Computed values

* Pb4Bi2Po2S5 (R-3m): r2SCAN+rVV10 V/N 28.8 Å³ per atom
* V2O3(SeO4)2 (C2/c), H_i center, chemical potential limit: equilibrium with host decomposition phases: r2SCAN with HSE06 band edges defect formation energy of the +1 charge state for E_F at the valence band edge -1.68 eV, defect formation energy of the 0 charge state for E_F at the valence band edge 0.76 eV, defect formation energy of the -1 charge state for E_F at the valence band edge 5.44 eV
* Ba2MnBr6 (P21/c): r2SCAN+U+rVV10 shifted to the HSE06 gap refractive index at 589 nm for light polarized at 13° to a 1.91, refractive index n for 589 nm light polarised at 47° to the c axis 1.92, real part of the refractive index for E ∥ b at 589 nm 1.93
* C22H32F12N8P2Pd (P-1): r2SCAN+rVV10 hull distance 193 meV per atom, energy of cohesion 4.57 eV per atom, ρ 1.93 g/cc